Calculated properties

trigonal SnO2 (P3_221, trigonal) was studied in r²SCAN+D3(BJ)-ATM, where its unit cell volume (Z = 3) equals 144.4 Å³. trigonal SnIn2SrN4 (P3_121, trigonal) was studied in r²SCAN, where its unit cell volume (Z = 3) equals 391.4 Å³. orthorhombic Al2IrSr (Cmcm, orthorhombic) was studied in r²SCAN, where its unit cell volume equals 355.5 Å³ and its number of formula units Z equals 4. rhombohedral ZnAu2PdY4 (R-3m, rhombohedral) was studied in r²SCAN, where its cell volume V (hexagonal axes, Z = 3) equals 541.0 Å³ and its volume per atom equals 22.54 Å³.